Calculated properties

NiUSi [#62]; r²SCAN; volume 16 A^3/atom
Hg₂CsBr₅ [#11]; r²SCAN+rVV10; energy above the ground-state hull 0.0 meV atom⁻¹; E_coh 2.16 eV atom⁻¹; density ρ 5.75 g/cm^3; DFT+SOC formation energy -0.946 eV atom⁻¹
AuTiZr₂O [#123]; r²SCAN; ε′(633 nm) -2.0; ε″(633 nm) 21
U₂CeRb₂S₆ [#12]; r²SCAN+rVV10; number of electrons in occupied 4p states per Rb atom 6.0; occupied Rb 4p band center relative to the Fermi level -12.03 eV; number of electrons in occupied 5d states per Ce atom 1.7; number of electrons in occupied 4f states per Ce atom 1.2; occupied Ce 4f band center relative to the Fermi level -0.46 eV; number of electrons in occupied 6d states per U atom 2.1